[r²SCAN+rVV10] lead zinc tungsten oxide Pb2ZnWO6 [I4mm, No. 107]: volume of the unit cell = 263.4 Å³, number of atoms in the cell = 20
[PET-OMAD-S (machine-learned potential)] CdZnS2 [R-3m]: cell volume (hexagonal axes) = 212.4 Å³, number of atoms in the cell = 12